DFT results

KBi2CuS4 in Cmc21 by r2SCAN shifted to the HSE06 gap -> computed onset above band gap 0.18 eV, onset of direct absorption at 10 per μm 2.53 eV, direct absorption at 589 nm 2.3 per μm, efficiency of an ideal solar cell 0.5 μm thick by direct absorption 25.0 %